Computed values

We ran DFT-HSE06 on IrSr₄O₆ (R3̄c, no. 167) and found that its computed E_g (direct) is 1.45 eV.
We ran r²SCAN with spin–orbit coupling on hole carriers in BeCN₂ (I4̄m2, no. 119) and found that its Seebeck coefficient at 600 K and a carrier concentration of 1e+18 cm⁻³ is 697 μV/K, its Seebeck coefficient at 600 K and a carrier concentration of 1e+19 cm⁻³ is 499 μV/K, its Seebeck coefficient at 600 K and a carrier concentration of 1e+20 cm⁻³ is 302 μV/K and its Seebeck coefficient at 600 K and a carrier concentration of 1e+21 cm⁻³ is 124 μV/K.
When a Ge-on-Sn antisite (Ge_Sn) in ordered MgSn₀.₅Ge₀.₅N₂ (Pmn2₁, no. 31) (at the chemical potentials of the host's decomposition phases) is calculated with r²SCAN with HSE06 band edges, the formation energy at the VBM for charge state 0 is 0.38 eV.
When amorphous Ni₄₂W₃₅B₁₅P₈ is calculated with DFT-r2SCAN (remark: a learned potential made the glass), the mass density ρ_m is 13.0 g/cm³.
We ran DFT-HSE06 on TaInO₃F₂ (Pmma, no. 51) and found that its computed E_g (direct) is 3.63 eV, its computed E_g (with SOC) is 3.63 eV, its crystallographic density D_x is 6.60 g/cm³ and its formation energy with respect to competing phases is 142 meV atom⁻¹.
We ran r²SCAN+rVV10 on VCsOBr₄ (C2, no. 5) and found that its computed E_g (direct) is 0.92 eV.
When Rb2Hg2SnI4 (I4/mmm) is calculated with r²SCAN+rVV10, the absorption cross section per unit volume of a small sphere in water from 400 to 700 nm is 13 μm²/μm³ and the absorption cross section per unit volume of a small sphere in water from 700 to 1350 nm is 7.8 μm²/μm³.
We ran HSE06 with spin–orbit coupling on hole carriers in Na₃As (P6₃/mmc, no. 194) and found that its Seebeck coefficient at 300 K and a carrier concentration of 1e+18 cm⁻³ is 532 μV/K, its Seebeck coefficient at 300 K and a carrier concentration of 1e+19 cm⁻³ is 340 μV/K, its Seebeck coefficient at 300 K and a carrier concentration of 1e+20 cm⁻³ is 189 μV/K and its Seebeck coefficient at 300 K and a carrier concentration of 1e+21 cm⁻³ is 84 μV/K.
We ran DFT-HSE06 on IrSiSe (P2₁/c, no. 14) and found that its computed E_g (direct) is 1.75 eV.
When Ga₇P₆Sb (R3m, no. 160) is calculated with DFT-r2SCAN (remark: doubtful: the gap is so narrow that the bands may be inverted), the directionally averaged hole effective mass (harmonic mean) is 0.219 m_e.
We ran DFT-r2SCAN on Pd2Pt3Zn (Fddd) and found that its bare conduction-electron plasma energy E_p is 4.01 eV, its lowest of the three principal unscreened plasma energies is 3.53 eV, its −Re(ε)/Im(ε) at a wavelength of 633 nm is 0.78, its α_s (opaque sample) is 26 %, its visible light transmission (VLT) through a 10 nm film is 22 % and its width of the photon-energy range with hyperbolic dispersion is 0.00 eV.
When AlCuBPN₄ (I4̄, no. 82) is calculated with r²SCAN+rVV10, the crystallographic density D_x is 4.58 g/cm³, the formation energy with respect to competing phases is 116 meV atom⁻¹ and the cohesive energy is 5.46 eV per atom.
We ran DFT-r2SCAN on Na₄(SeO₄)₂·3H₂O (Fdd2, no. 43) and found that its ratio of bulk to shear moduli (K/G) is 1.82, its longitudinal sound velocity is 4.58 km s⁻¹, its v_t is 2.58 km s⁻¹, its mean sound velocity v_m is 2.87 km s⁻¹, its Θ_D is 383 K and its glass limit of κ_lat is 1.1 W/m-K.
We ran DFT-r2SCAN on NaPuMoO₈S (I4̄, no. 82) and found that its m(Pu) is 4.44 μB.
When OsCa₂N₄ (P2₁, no. 4) is calculated with DFT-r2SCAN, the energy separation between the two highest valence bands is 0.00 eV.
When MgLaSn (P4/nmm) is calculated with MACE-MPA-0 (machine-learned potential), the lowest Γ-point phonon frequency excluding acoustic modes (imaginary reported as negative) is 51.32 cm^-1.
When AuLaSbH (P3m1, no. 156) is calculated with PET-MAD-S 1.6 (machine-learned potential), the largest normal-mode wavenumber at the simulation cell's Brillouin-zone center is 1198 cm^-1.
We ran DFT-r2SCAN on Tl₂MgSe₂O₆ (R3̄m, no. 166) and found that its average volume per atom is 15.8 Å³ per atom.
We ran DFT-r2SCAN on MnCo₃Se₄ (P4̄3m, no. 215) and found that its average phonon wavenumber is 165 cm^-1, its Debye temperature from the first moment of the phonon density of states is 317 K, its width of the largest phonon bandgap is 12 cm^-1, its zero-point energy correction is 30.7 meV atom⁻¹ and its specific heat c_v at 298 K is 0.343 J g⁻¹ K⁻¹.
When HfCrCuS₄ (Imma, no. 74) (absolute temperature 600 K) is calculated with DFT-r2SCAN, the lattice thermal conductivity (κ_l) along [100] is 3.4 W/m-K, the κ_L,b is 3.6 W/m-K and the κ_L,c is 2.8 W/m-K.
We ran r²SCAN+rVV10 on VAu5BeSb3 (Fmmm) and found that its crystallographic density D_x is 12.07 g/cm³, its formation energy with respect to competing phases is 46 meV atom⁻¹, its cohesive energy is 3.70 eV per atom and its density of states at the Fermi energy is 0.37 per eV per atom.
When NbMnBa₂O₆ (Pnma, no. 62) is calculated with r²SCAN+U, the magnitude of e²qQ/h at the Mn site is 21.8 MHz, the highest NQR transition frequency for Mn is 6.44 MHz, the V_zz(Nb) is -3.57 ×10²¹ V/m², the EFG asymmetry (Nb) is 0.41, the magnitude of e²qQ/h at the Nb site is 27.6 MHz and the highest NQR transition frequency for Nb is 4.54 MHz.
We ran HSE06 with spin–orbit coupling on holes in Al2TeS2 (I41md) and found that its Seebeck coefficient at 900 K and a carrier concentration of 1e+18 cm⁻³ is 798 μV/K, its Seebeck coefficient at 900 K and a carrier concentration of 1e+19 cm⁻³ is 600 μV/K, its Seebeck coefficient at 900 K and a carrier concentration of 1e+20 cm⁻³ is 402 μV/K and its Seebeck coefficient at 900 K and a carrier concentration of 1e+21 cm⁻³ is 204 μV/K.
When Cs₂KC₂O₆ (C2/m, no. 12) is calculated with DFT-r2SCAN, the saturation magnetization is 0.058 T and the spin polarization at E_F is -100 %.
We ran DFT-r2SCAN on InB₃O₆ (Ibam, no. 72) and found that its Bader partial charge averaged over In sites is 2.11 e, its Bader partial charge averaged over B sites is 2.44 e and its Bader partial charge averaged over O sites is -1.57 e.
We ran DFT-r2SCAN on a neutral O monovacancy (V_O) (3-fold site) in TaBiO₄ (Pnc2, no. 30) (simulation box of 24 atoms) and found that its maximum atomic displacement in the host lattice is 0.427 Å.
We ran DFT-r2SCAN on AuPtRhZr (Pmmm, no. 47) and found that its resistivity–mean free path product along the worst axis is 69.8 ×10⁻¹⁶ Ω m².
When Pb₂Hf₂B (R3̄m, no. 166) (NM calculation) is calculated with DFT-r2SCAN, the crystallographic density D_x is 12.03 g/cm³, the cohesive energy is 5.28 eV per atom and the density of states at the Fermi energy is 0.292 per eV per atom.
When Cd(H₂PO₃)₂·H₂O (P1̄, no. 2) is calculated with r²SCAN+rVV10, the C11 is 115 GPa, the C12 is 28.7 GPa, the C13 is 24.4 GPa, the C22 is 43.4 GPa, the C23 is 18.3 GPa and the C33 is 70.2 GPa.
When ordered Hf₀.₅Ti₀.₅Al (P4/mmm, no. 123) is calculated with DFT-r2SCAN, the bare plasma frequency ω_pl is 5.12 eV, the v_F,rms is 4.84 ×10⁵ m/s, the ρ·λ is 9.53 ×10⁻¹⁶ Ω m², the smallest principal plasma frequency is 4.79 eV, the maximum plasma frequency is 5.27 eV and the ρλ product along the best axis is 8.88 ×10⁻¹⁶ Ω m².
When NiMgBO₄ (Pnma, no. 62) is calculated with r²SCAN+U, the shear modulus G is 97 GPa and the tensile modulus is 244 GPa.
When Th₄Al₃Y₁₀N₁₂ (P3̄m1, no. 164) is calculated with DFT-r2SCAN, the magnetic moment is 0.00 μ_B/atom.